Calculated properties

Q: What does r2SCAN give for SrMgAl4 [P6/mmm] (-2% uniaxial strain along [11-20]) (remark: doubtful: the k-mesh, or the interpolation on it, may be too coarse)?
A: The energy relative to the unstrained cell is -0.797 meV/atom and the uniaxial stress, positive in tension is -0.282 GPa.